DFT results

Crystal, Symmetry, Functional, Result
FrSbBrF3, P-1, r2SCAN shifted to the HSE06 gap, static index of refraction (electronic only) 1.75; ε_inf 3.05; optical constant n at 589 nm 1.79; optical birefringence (λ → ∞) 0.150; optical birefringence at 589 nm 0.175; Abbe number 26
C11H15N3O3S, P-1, r2SCAN+rVV10 shifted to the HSE06 gap, static index of refraction (electronic only) 1.78; ε_inf 3.17; optical constant n at 589 nm 1.83; optical birefringence (λ → ∞) 0.333; optical birefringence at 589 nm 0.405; Abbe number 19
Rb2Ca2Si3O9, Pc, r2SCAN shifted to the HSE06 gap, static index of refraction (electronic only) 1.57; ε_inf 2.47; optical constant n at 589 nm 1.58; optical birefringence (λ → ∞) 0.005; optical birefringence at 589 nm 0.005; Abbe number 65
Cs2IBr, R-3m, r2SCAN shifted to the HSE06 gap + spin-orbit coupling, static index of refraction (electronic only) 1.67; ε_inf 2.78; optical constant n at 589 nm 1.70; optical birefringence (λ → ∞) 0.003; optical birefringence at 589 nm 0.004; Abbe number 30
Cs2K2TeO5, P42/mnm, r2SCAN shifted to the HSE06 gap, static index of refraction (electronic only) 1.72; ε_inf 2.97; optical constant n at 589 nm 1.75; optical birefringence (λ → ∞) 0.018; optical birefringence at 589 nm 0.022; Abbe number 39
TlPbI3, Cmcm, r2SCAN shifted to the HSE06 gap + spin-orbit coupling, static index of refraction (electronic only) 2.60; ε_inf 6.78; optical constant n at 589 nm 3.04; optical birefringence (λ → ∞) 0.100; optical birefringence at 589 nm 0.181; direct absorption edge (α = 1 μm⁻¹) 2.17 eV
InCrCl2F, P4/mmm, r2SCAN+U shifted to the HSE06 gap, static index of refraction (electronic only) 2.12; ε_inf 4.48; optical constant n at 589 nm 2.27; optical birefringence (λ → ∞) 0.108; optical birefringence at 589 nm 0.186; direct absorption edge (α = 1 μm⁻¹) 2.44 eV
SrHfO3, P4mm, r2SCAN shifted to the HSE06 gap, static index of refraction (electronic only) 1.95; ε_inf 3.78; optical constant n at 589 nm 1.98; optical birefringence (λ → ∞) 0.000; optical birefringence at 589 nm 0.000; Abbe number 43
LiBiCdF6, P-31c, r2SCAN shifted to the HSE06 gap + spin-orbit coupling, static index of refraction (electronic only) 1.65; ε_inf 2.74; optical constant n at 589 nm 1.68; optical birefringence (λ → ∞) 0.002; optical birefringence at 589 nm 0.002; Abbe number 34
SrO2, C2/c, r2SCAN shifted to the HSE06 gap, static index of refraction (electronic only) 1.72; ε_inf 2.95; optical constant n at 589 nm 1.74; optical birefringence (λ → ∞) 0.171; optical birefringence at 589 nm 0.182; Abbe number 50
LiCa2CeTe4, P2/m, r2SCAN+rVV10 shifted to the HSE06 gap, static index of refraction (electronic only) 2.51; ε_inf 6.28; optical constant n at 589 nm 2.73; optical birefringence (λ → ∞) 0.073; optical birefringence at 589 nm 0.095; direct absorption edge (α = 1 μm⁻¹) 2.53 eV
Na2MnUSe4, P2/m, r2SCAN shifted to the HSE06 gap, static index of refraction (electronic only) 2.39; ε_inf 5.69; optical constant n at 589 nm 2.60; optical birefringence (λ → ∞) 0.225; optical birefringence at 589 nm 0.382; direct absorption edge (α = 1 μm⁻¹) 2.39 eV
LaCO, C2/m, r2SCAN shifted to the HSE06 gap, static index of refraction (electronic only) 2.05; ε_inf 4.18; optical constant n at 589 nm 2.10; optical birefringence (λ → ∞) 0.167; optical birefringence at 589 nm 0.187; Abbe number 30
Cu3PO4, P-3m1, r2SCAN shifted to the HSE06 gap, static index of refraction (electronic only) 2.08; ε_inf 4.33; optical constant n at 589 nm 2.24; optical birefringence (λ → ∞) 0.001; optical birefringence at 589 nm 0.046; direct absorption edge (α = 1 μm⁻¹) 2.50 eV
C4H6CuN3, I-42d, r2SCAN+rVV10 shifted to the HSE06 gap, static index of refraction (electronic only) 1.82; ε_inf 3.30; optical constant n at 589 nm 1.86; optical birefringence (λ → ∞) 0.053; optical birefringence at 589 nm 0.066; Abbe number 23
C16H8I2N2O2, P21/c, r2SCAN+rVV10 shifted to the HSE06 gap, static index of refraction (electronic only) 2.19; ε_inf 4.80; optical birefringence (λ → ∞) 0.608; optical birefringence at 589 nm 2.049; direct absorption edge (α = 1 μm⁻¹) 1.68 eV